r2SCAN+U run on monoclinic Mn4NiO8 [C2/m], at T = 300 K finished: phononic part of the thermal conductivity for heat flow along the crystallographic a axis = 6.4 W/mK, lattice thermal conductivity κ_l in the b direction = 25 W/mK, lattice thermal conductivity along the c axis = 9.3 W/mK
r2SCAN+rVV10 run on triclinic TiP3N6 [P1] finished: ΔH_f = -0.76 eV atom⁻¹
r²SCAN run on tetragonal Fe4LaCaSi4 [P4/mmm] finished: density of electronic states g(E) within roughly 0.2 eV on either side of the Fermi level = 0.722 states/eV per atom, G_VRH = 74.48 GPa, E_Hill = 181.9 GPa, elastic tensor component C11 = 245.7 GPa, elastic tensor component C12 = 67.43 GPa, elastic tensor component C13 = 65.35 GPa
r²SCAN run on cubic Ir3Co [Pm-3m] finished: mean Bader effective charge Q_B of Co = 0.63 e, mean Bader effective charge Q_B of Ir = -0.21 e